DFT results

Compound & Space group & Method & Remark & Result \\
\hline
tetragonal Cu2Hg2O5 & P4_2/m, no. 84 & r2SCAN+rVV10 & - & conventional cell volume 224.6 Å³; number of formula units Z 2; volume per atom 12.48 Å³ \\
monoclinic KAuCl4 (potassium tetrachloroaurate(III)) & P2_1/c, no. 14 & HSE06 & - & unit cell volume 737.4 Å³; number of atoms in the cell 24 \\
hexagonal Sb2InP3 & P-6m2, no. 187 & PET-MAD-S 1.6 (machine-learned potential) & - & unit cell volume 156.9 Å³; number of atoms in the cell 6; volume per atom 26.14 Å³ \\
rocksalt sodium bromide & - & PBEsol & - & volume of the unit cell 208.2 Å³; number of formula units Z 4 \\
CrVO4-type indium(III) phosphate & - & OFR2 & doubtful: it relaxed to a cell whose proportions differ from the given one's by over 8% & cell volume 273.6 Å³; number of formula units Z 4 \\
hexagonal LuPtP & P-6m2, no. 187 & r²SCAN & - & unit cell volume 54.51 Å³; number of atoms in the cell 3 \\
monoclinic InTe (indium monotelluride) & C2/m, no. 12 & PBE+D3 & doubtful: it relaxed to a cell whose proportions differ from the given one's by over 8% & unit cell volume 265.7 Å³; number of atoms in the cell 8; volume per atom 33.21 Å³ \\
tetragonal Ta4Zr & I4/m, no. 87 & PBEsol & - & volume of the unit cell 185.0 Å³; number of formula units Z 2 \\